DFT results

r2SCAN+rVV10 gives Pu3SeI7 in P3m1 a unit-cell volume (11 atoms) of 462.1 Å³.